DFT results

Fe2CoB2 (Immm), at 5 GPa by PBEsol => average volume per atom 8.2 Å^3/atom
monoclinic BaAg2SiTe2S2 (C2, no. 5) by r²SCAN+rVV10 => Si–S nearest-neighbor distance 2.13 Å, Si–Te nearest-neighbor distance 2.52 Å, Ag–S nearest-neighbor distance 2.53 Å, Ba–S nearest-neighbor distance 3.30 Å
orthorhombic RbNp2Cl7 (Cmmm, no. 65) by r²SCAN+rVV10 => electron DOS mass mde 7.4 m0, NC (300 K) 5e+20 cm^-3, separation between the lowest conduction band and the next one of the same spin 0.00 eV, ΔE from CBM to opposite-spin CBM 0.82 eV, hole effective mass 6.4 m0, density-of-states mass md* for holes 7.3 m0
monoclinic Ba2PdAu (P21/m, no. 11) by r²SCAN => lightness in the CIE L*a*b* color space 71, a* value 1, b* 1, chroma C* 1
orthorhombic calcium pyroniobate (Ca2Nb2O7) (Cmc21, no. 36), (0 1 0) slab, terminated by O over Ca and O, from the bulk band edges by HSE06 => surface ionisation energy 7.74 eV
C38H20N4O2 (P-1) by r²SCAN+rVV10 shifted to the HSE06 gap => n∞ 2.29, high-frequency dielectric constant 5.27, Δn (long-wavelength limit) 0.987, birefringence (λ = 589 nm) 1.649, photon energy hν at the 1 per micron onset of direct absorption 1.31 eV, theoretical onset–gap separation (E_onset − E_gap) 0.02 eV
rhombohedral Y4IrAg3 (R-3m, no. 166) by r²SCAN => theoretical E_gap with SO coupling 0.00 eV
monoclinic LaCuSnS3 (P21/m, no. 11), +2% biaxial strain in the (001) plane by r²SCAN (remark: doubtful: it relaxed to a cell whose proportions differ from the given one's by over 8%) => average volume per atom 25.0 Å^3/atom
rock salt rubidium iodide (Fm-3m, no. 225) by r²SCAN => isotropic modulus of rigidity 5.53 GPa, polycrystalline elastic modulus E 14.2 GPa, isotropic transverse contraction ratio 0.285, second-order elastic constant C11 27.6 GPa, second-order elastic constant C12 2.8 GPa, second-order elastic constant C13 2.8 GPa [experimental value: shear modulus 5 GPa, Young's modulus 13 GPa (polycrystal, 298 K), Poisson's ratio 0.298 (rock salt, 300 K, Hill average of measured single-crystal constants, ultrasonic pulse), C11 25.83 GPa (NaCl structure, single crystal, 298 K, adiabatic, ultrasonic), C12 3.7 GPa (295 K)]
triclinic FeGa2Se3S (P1, no. 1) by r²SCAN => conduction-band effective mass 2.70 m0
ZrSe2Br2 (C2/m) by HSE06 => theoretical min. direct gap 1.94 eV, theoretical E_gap with SO coupling 1.89 eV
orthorhombic Fr3O4At (Imm2, no. 44) by r²SCAN+rVV10 => average atomic basin volume of francium from Bader analysis 39.3 Å3, average atomic basin volume of oxygen from Bader analysis 18.1 Å3, average atomic basin volume of astatine from Bader analysis 23.0 Å3
Fm-3m Au(111) on P63/mmc MoS2(0001) by r²SCAN+rVV10 (remark: this method failed a lab check: work of separation) => work of separation per unit area 0.611 J m⁻²
C9H6Br2Cl2N4O2 (P-1) by r²SCAN+rVV10 => effective hole mass along a direction 20° from the a axis 2.1 m0, effective hole mass along a direction tilted 19° from the normal to the a–b plane 4.4 m0, hole effective mass mh* at 14° from the b* axis 12 m0
monoclinic Ba2Au7Ga2 (C2/m, no. 12) by r²SCAN => real part of the dielectric constant at a wavelength of 633 nm -2.4, imaginary part of the dielectric function at 633 nm 16
monoclinic Ba2MnRuO6 (C2/m, no. 12) by HSE06 => theoretical min. direct gap 1.46 eV
rhombohedral KRuCl6 (R-3, no. 148) by r²SCAN+rVV10 => Ru–Cl nearest-neighbor distance 2.30 Å, K–Cl nearest-neighbor distance 3.32 Å
Mg2Ag3Zn3 (Pmmm) by r²SCAN => dip position in the reflection spectrum 450 nm, R_min at the reflectivity dip 72 %
Zr3MnRu4 (P4/mmm) by r²SCAN => heat of formation -0.54 eV/atom
reidite (zirconium(IV) silicate) (I41/a, no. 88), at 5 GPa by HSE06 => theoretical direct band gap 6.126 eV
cubic Fr2SiCl6 (Fm-3m, no. 225) by r²SCAN+rVV10 => electron occupation of the 3p subshell per silicon atom 2.0, electron occupation of the 3p subshell per chlorine atom 5.5, chlorine 3p band centre (filled states only, valence band top at zero) -1.47 eV
cubic TiRuRhAl (F-43m, no. 216) by r²SCAN (remark: may be too low, without LO-TO splitting) => max. phonon frequency 416 cm^-1
monoclinic Sc5Ni2Ga5 (C2/m, no. 12) by r²SCAN => average atomic basin volume of scandium from Bader analysis 12.0 Å3, average atomic basin volume of nickel from Bader analysis 17.8 Å3, average atomic basin volume of gallium from Bader analysis 22.5 Å3
rhombohedral Ga7Se10 (R32, no. 155), Se vacancy (V(Se)), site 9d at 0.59 0 0 by r²SCAN+rVV10 with HSE06 band edges (remark: further charges may be stable) => unpaired-spin count for q = 0 0.00, unpaired-spin count for q = -1 1, unpaired-spin count for q = -2 0.00
Fe2AlB2 (Cmmm) by r²SCAN => ħω_p (intraband, unscreened) 3.51 eV, lowest of the three principal unscreened plasma energies 2.56 eV, lowest-energy plasmon 23.63 eV, total solar absorptance of an opaque surface 54 %, T_vis of a 10 nm film 26 %, energy width ΔE of the hyperbolic window 0.00 eV
Ti3CrCo6Si2 (P3m1), (11-22) surface by r²SCAN => surface energy γ 2.47 J m⁻²
BaSr7Ca5 (Imm2) by r²SCAN => unscreened plasma frequency 1.42 eV, vF,rms 2.15 ×10⁵ m/s, electrical resistivity times electron MFP 58.5 ×10⁻¹⁶ Ω m², smallest intraband plasma frequency 1.00 eV, Drude plasma energy (maximum over directions) 1.68 eV, resistivity × MFP along the best axis 45.0 ×10⁻¹⁶ Ω m²
hexagonal Nd4MnOSe6 (P63mc, no. 186) by r²SCAN => average second-order on-site IFC of Nd atoms 121 N/m, average second-order on-site IFC of Mn atoms 57 N/m, average second-order on-site IFC of O atoms 135 N/m, average second-order on-site IFC of Se atoms 90 N/m
tetragonal Sr2MgIrO6 (I4/m, no. 87) by HSE06 => high-frequency dielectric constant 5.20, refractive index (RI) 2.28, birefringence 0.035, reflectance R (hν < Eg) 0.152, electronic part of the polarisability (αel) 17.0 Å³ per formula unit
tetragonal AlTiVO6 (P42nm, no. 102) by r²SCAN => electron occupation of the 2p subshell per oxygen atom 4.9, oxygen 2p band centre (filled states only, valence band top at zero) -3.11 eV
A15 Mo3Al, +0.75% biaxial strain in the (111) plane by r²SCAN => average volume per atom 15.3 Å^3/atom
rhombohedral Rb3Dy3HfSe8 (R-3m, no. 166) by r²SCAN+rVV10 => electron DOS mass mde 0.63 m0, NC (300 K) 1.2e+19 cm^-3, energy separation between the two lowest conduction bands 0.20 eV, hole effective mass 0.68 m0, density-of-states mass md* for holes 1.6 m0, effective density of states for holes at room temperature 5.2e+19 cm^-3